ThSbSe (P4/nmm) | r²SCAN | net magnetic moment μ: 0.00 Bohr magnetons per atom
SrMg2As2 (P-3m1) | r²SCAN | net magnetic moment μ: 0.00 Bohr magnetons per atom
Cs3RuO4 (I4/mmm) | SCAN | net magnetic moment μ: 0.12 Bohr magnetons per atom
NaMnMoF6 (P-31c) | r2SCAN+U | net magnetic moment μ: 0.89 Bohr magnetons per atom
C12H24CoN18O10 (P-1) | r2SCAN+rVV10 | net magnetic moment μ: 0.05 Bohr magnetons per atom
TiNb3WOsB4 (Pm) | r²SCAN | net magnetic moment μ: 0.00 Bohr magnetons per atom
Tb3Al (Pm-3m) | r²SCAN (remark: 4f moments left out; the magnetic order is undecided) | net magnetic moment μ: 0.18 Bohr magnetons per atom
Sc2NbFe9 (R-3m) | r²SCAN | net magnetic moment μ: 1.50 Bohr magnetons per atom